Calculations on Ba2Au3Ga5 in Ibam with r2SCAN yield a cell volume V of 904.8 Å³ and a number of formula units Z of 4.